DFT results

Zn2Ge2As3P [Fmm2] was studied in r2SCAN+D4, where its net moment equals 0.00 μB/formula unit.

Ti2PTe2 [P-3m1, trigonal] was studied in rev-vdW-DF2, where its total magnetic moment equals 0.00 μB per formula unit.

Within DFT (r2SCAN), BaRu2H6 [P4_12_12, tetragonal] is found to have a total magnetic moment of 0.00 μB per formula unit.

CaAg2Si2 [I4/mmm] was studied in DFT (PBE), where its net moment per formula unit equals 0.00 μB.

Ag2SeO4 [Fddd] was studied in HSEsol, where its total magnetic moment equals 0.00 μB per formula unit.

Within DFT (r2SCAN), Mg2NCl [R-3m] is found to have a net moment of 0.00 μB/formula unit.

Within DFT (r2SCAN), Na2MoCl6 [P-31m, trigonal] (remark: another spin order may be lower) is found to have a total magnetic moment of 2.00 μB per formula unit.

Within DFT (PBE), Fe20In3C6 [Fm-3m, cubic] (remark: another spin order may be lower) is found to have a magnetic moment of 38.83 μB per formula unit.

Mg2Re2Si2C [I4/mmm, tetragonal] was studied in DFT (r2SCAN), where its net moment per formula unit equals 0.36 μB.

Within DFT (LDA), Mn2CoIn [F-43m, cubic] (remark: not the ground state) is found to have a total spin moment per formula unit of 7.76 μB.

Within DFT (r2SCAN), La4Pt2Cd2As5 [R-3m] is found to have a magnetic moment per formula unit of 0.00 μB.

Within r2SCAN+rVV10, Cu2SiS3 [Cmc2_1, orthorhombic] is found to have a total magnetic moment of 0.00 μB per formula unit.